{"compound": "Hf2CN", "space_group": "R-3m", "method": "r²SCAN", "remark": "metallic, and in good metals electrons carry most of the heat", "electronic part of the thermal conductivity at 300 K derived from the electrical resistivity via the W–F law [W/m·K]": 67, "Pugh's ratio B/G": 1.33, "longitudinal acoustic velocity [km/s]": 6.33, "shear sound velocity [km/s]": 3.88, "vm [km/s]": 4.29, "characteristic Debye temperature Θ [K]": 557, "lower limit of lattice thermal conductivity [W/m·K]": 1.5}
{"compound": "LaRu2P2", "space_group": "I4/mmm", "method": "r²SCAN", "remark": "metallic, and in good metals electrons carry most of the heat", "electronic part of the thermal conductivity at 300 K derived from the electrical resistivity via the W–F law [W/m·K]": 17, "Pugh's ratio B/G": 1.84, "longitudinal acoustic velocity [km/s]": 5.37, "shear sound velocity [km/s]": 3.02, "vm [km/s]": 3.36, "characteristic Debye temperature Θ [K]": 383, "lower limit of lattice thermal conductivity [W/m·K]": 0.93}
{"compound": "NbP", "space_group": "P-6m2", "method": "r²SCAN", "remark": "metallic, and in good metals electrons carry most of the heat", "electronic part of the thermal conductivity at 300 K derived from the electrical resistivity via the W–F law [W/m·K]": 32, "Pugh's ratio B/G": 1.62, "longitudinal acoustic velocity [km/s]": 7.39, "shear sound velocity [km/s]": 4.30, "vm [km/s]": 4.78, "characteristic Debye temperature Θ [K]": 564, "lower limit of lattice thermal conductivity [W/m·K]": 1.4}
{"compound": "L12 Pt3Ag", "space_group": "Pm-3m", "method": "r²SCAN", "remark": "metallic, and in good metals electrons carry most of the heat", "electronic part of the thermal conductivity at 300 K derived from the electrical resistivity via the W–F law [W/m·K]": 82, "Pugh's ratio B/G": 3.47, "longitudinal acoustic velocity [km/s]": 4.09, "shear sound velocity [km/s]": 1.87, "vm [km/s]": 2.10, "characteristic Debye temperature Θ [K]": 251, "lower limit of lattice thermal conductivity [W/m·K]": 0.70}
{"compound": "Pt7Al", "space_group": "Fm-3m", "method": "r²SCAN", "remark": "metallic, and in good metals electrons carry most of the heat", "electronic part of the thermal conductivity at 300 K derived from the electrical resistivity via the W–F law [W/m·K]": 41, "Pugh's ratio B/G": 3.85, "longitudinal acoustic velocity [km/s]": 4.25, "shear sound velocity [km/s]": 1.87, "vm [km/s]": 2.11, "characteristic Debye temperature Θ [K]": 254, "lower limit of lattice thermal conductivity [W/m·K]": 0.73}
{"compound": "Y2MgAu", "space_group": "P4/mmm", "method": "r²SCAN", "remark": "metallic, and in good metals electrons carry most of the heat", "electronic part of the thermal conductivity at 300 K derived from the electrical resistivity via the W–F law [W/m·K]": 18, "Pugh's ratio B/G": 2.04, "longitudinal acoustic velocity [km/s]": 3.86, "shear sound velocity [km/s]": 2.10, "vm [km/s]": 2.34, "characteristic Debye temperature Θ [K]": 238, "lower limit of lattice thermal conductivity [W/m·K]": 0.52}
{"compound": "V7Ru", "space_group": "Im-3m", "method": "r²SCAN", "remark": "metallic, and in good metals electrons carry most of the heat", "electronic part of the thermal conductivity at 300 K derived from the electrical resistivity via the W–F law [W/m·K]": 21, "longitudinal acoustic velocity [km/s]": 5.93, "lower limit of lattice thermal conductivity [W/m·K]": 1.0}
{"compound": "BaSrPd2Al4", "space_group": "Amm2", "method": "r²SCAN", "remark": "metallic, and in good metals electrons carry most of the heat", "electronic part of the thermal conductivity at 300 K derived from the electrical resistivity via the W–F law [W/m·K]": 27, "Pugh's ratio B/G": 1.78, "longitudinal acoustic velocity [km/s]": 4.51, "shear sound velocity [km/s]": 2.55, "vm [km/s]": 2.84, "characteristic Debye temperature Θ [K]": 295, "lower limit of lattice thermal conductivity [W/m·K]": 0.65}
{"compound": "TiV2C2", "space_group": "Immm", "method": "r²SCAN", "remark": "metallic, and in good metals electrons carry most of the heat", "electronic part of the thermal conductivity at 300 K derived from the electrical resistivity via the W–F law [W/m·K]": 43, "Pugh's ratio B/G": 1.43, "longitudinal acoustic velocity [km/s]": 8.88, "shear sound velocity [km/s]": 5.34, "vm [km/s]": 5.91, "characteristic Debye temperature Θ [K]": 790, "lower limit of lattice thermal conductivity [W/m·K]": 2.2}
{"compound": "SmNi4Si", "space_group": "Cmmm", "method": "r²SCAN", "remark": "metallic, and in good metals electrons carry most of the heat", "electronic part of the thermal conductivity at 300 K derived from the electrical resistivity via the W–F law [W/m·K]": 43, "Pugh's ratio B/G": 2.27, "longitudinal acoustic velocity [km/s]": 5.56, "shear sound velocity [km/s]": 2.93, "vm [km/s]": 3.28, "characteristic Debye temperature Θ [K]": 409, "lower limit of lattice thermal conductivity [W/m·K]": 1.1}
{"compound": "Sr2Ir2InSi", "space_group": "P4mm", "method": "r²SCAN", "remark": "metallic, and in good metals electrons carry most of the heat", "electronic part of the thermal conductivity at 300 K derived from the electrical resistivity via the W–F law [W/m·K]": 18, "Pugh's ratio B/G": 1.39, "longitudinal acoustic velocity [km/s]": 3.59, "shear sound velocity [km/s]": 2.18, "vm [km/s]": 2.41, "characteristic Debye temperature Θ [K]": 247, "lower limit of lattice thermal conductivity [W/m·K]": 0.53}
{"compound": "TiCu3", "space_group": "Pmmn", "system": "for T = 300 K", "method": "r²SCAN", "remark": "metallic, and in good metals electrons carry most of the heat; the lattice part leaves out scattering by electrons, so may be too high", "electronic part of the thermal conductivity at 300 K derived from the electrical resistivity via the W–F law [W/m·K]": 26, "κ_lat [W/m·K]": 6.1, "lattice thermal conductivity without isotope scattering [W/m·K]": 6.2, "κ_lat (grain size 100 nm) [W/m·K]": 4.8, "phonon thermal diffusivity Dph [mm²/s]": 2.0, "CV/V [MJ/(m³ K)]": 3.08, "heat-capacity-weighted relative anharmonic linewidth (% of phonon frequency)": 1.5}